{"compound": "ordered CuGa0.5Al1.5", "space_group": "P-4m2, tetragonal", "method": "DFT-PBEsol", "formation energy [eV/atom]": -0.17}